Simulation summary

At the r2SCAN+rVV10 with HSE06 band edges level, P-3m1 CaMg2Sb2(0001) on P-6m2 InSe(0001) shows a valence-band edge of the film above that of the substrate of 1.44 eV and a conduction-band edge of the film above that of the substrate of 1.52 eV.

At the r2SCAN+rVV10 with HSE06 band edges level, dicalcium silicate (100)/aluminum fluoride (11-20) shows a valence-band edge of the film above that of the substrate of 3.95 eV and a conduction-band edge of the film above that of the substrate of -0.865 eV.

According to r2SCAN+rVV10 with HSE06 band edges, AlInP2(100) [zincblende (110)]/TiPtGe(110) has a valence-band edge of the film above that of the substrate of -1.32 eV and a conduction-band edge of the film above that of the substrate of -0.64 eV.

At the r2SCAN+rVV10 with HSE06 band edges level, potassium magnesium fluoride (100)/copper cadmium tin sulfide (001) shows a valence-band edge of the film above that of the substrate of -3.96 eV and a conduction-band edge of the film above that of the substrate of 4.76 eV.

At the r2SCAN+rVV10 with HSE06 band edges level, zinc monoantimonide (010)/KNdTe2(0001) (remark: 4f levels left out) shows a valence-band edge of the film above that of the substrate of -0.70 eV.

According to r2SCAN+rVV10 with HSE06 band edges, cubic strontium zirconate (110)/zinc selenide (110) has a valence-band edge of the film above that of the substrate of -2.04 eV and a conduction-band edge of the film above that of the substrate of 0.47 eV.

According to r2SCAN+rVV10 with HSE06 band edges, P63/mmc BN(0001) on Cmcm BaPdS2(010) has a valence-band edge of the film above that of the substrate of -2.65 eV and a conduction-band edge of the film above that of the substrate of 1.67 eV.

According to r2SCAN+rVV10, gallium arsenide (111)B/gallium phosphide (111)A, coincidence cell 4 (remark: not checked against measurements) has a valence-band edge of the film above that of the substrate of 0.58 eV.

According to r2SCAN+rVV10 with HSE06 band edges, I-43d Bi4Ge3O12(100) on P21/m Zn3Mo2O9(001) has a valence-band edge of the film above that of the substrate of 0.04 eV.

According to r2SCAN+rVV10 with HSE06 band edges, dicalcium silicate (010)/bismuth metasilicate (100) has a valence-band edge of the film above that of the substrate of -0.22 eV.

At the r2SCAN+rVV10 with HSE06 band edges level, lanthanum disilicate (011)/rhombohedral barium titanate (11-20) shows a valence-band edge of the film above that of the substrate of -0.69 eV and a conduction-band edge of the film above that of the substrate of 2.59 eV.

At the r2SCAN+rVV10 with HSE06 band edges level, cubic gallium nitride (100)/boron phosphide (100), coincidence cell 2 shows a valence-band edge of the film above that of the substrate of -1.93 eV.

At the r2SCAN+rVV10 with HSE06 band edges level, SrIn2P2(0001)/magnesium oxide (100) shows a valence-band edge of the film above that of the substrate of 3.25 eV and a conduction-band edge of the film above that of the substrate of -2.44 eV.

At the HSE06 level, gallium arsenide (100)/zinc silicon arsenide (100), coincidence cell 3 (remark: not checked against measurements) shows a valence-band edge of the film above that of the substrate of 0.11 eV and a conduction-band edge of the film above that of the substrate of -0.25 eV.

According to r2SCAN+rVV10 with HSE06 band edges, rubidium fluoride (100)/calcium orthostannate (010), coincidence cell 2 has a valence-band edge of the film above that of the substrate of -3.02 eV and a conduction-band edge of the film above that of the substrate of 0.252 eV.

According to r2SCAN+rVV10 with HSE06 band edges, F-43m ZnS(110) on F-43m CuCl(110) (remark: not checked against measurements) has a valence-band edge of the film above that of the substrate of -0.92 eV and a conduction-band edge of the film above that of the substrate of 0.12 eV.

At the r2SCAN+rVV10 with HSE06 band edges level, aluminum antimonide (110)/NaScO2(10-14) shows a valence-band edge of the film above that of the substrate of 2.49 eV and a conduction-band edge of the film above that of the substrate of -1.74 eV.

According to r2SCAN+rVV10 with HSE06 band edges, trigonal silicon nitride (10-10)/potassium sulfate (001) has a valence-band edge of the film above that of the substrate of 2.59 eV and a conduction-band edge of the film above that of the substrate of 1.15 eV.

According to HSE06, zinc tin arsenide (110)/copper indium diselenide (110) (remark: not checked against measurements) has a valence-band edge of the film above that of the substrate of 0.30 eV and a conduction-band edge of the film above that of the substrate of 0.22 eV.

At the r2SCAN+rVV10 with HSE06 band edges level, platinum dioxide (110)/magnesium fluoride (110) shows a valence-band edge of the film above that of the substrate of 3.38 eV and a conduction-band edge of the film above that of the substrate of -4.14 eV.

According to r2SCAN+rVV10 with HSE06 band edges, rubidium hexachloroplatinate (111)/hexagonal molybdenum ditelluride (0001) has a valence-band edge of the film above that of the substrate of -2.29 eV and a conduction-band edge of the film above that of the substrate of -0.479 eV.

According to r2SCAN+rVV10 with HSE06 band edges, aluminum nitride (11-20)/indium tantalate (010) has a valence-band edge of the film above that of the substrate of 0.921 eV and a conduction-band edge of the film above that of the substrate of 1.21 eV.

According to r2SCAN+rVV10 with HSE06 band edges, arsenic telluride (001)/antimony trisulfide (100) has a valence-band edge of the film above that of the substrate of 0.96 eV and a conduction-band edge of the film above that of the substrate of -0.16 eV.

According to r2SCAN+rVV10 with HSE06 band edges, tantalum(V) nitride (001)/calcium cyanamide (01-12) has a valence-band edge of the film above that of the substrate of 1.11 eV and a conduction-band edge of the film above that of the substrate of -1.51 eV.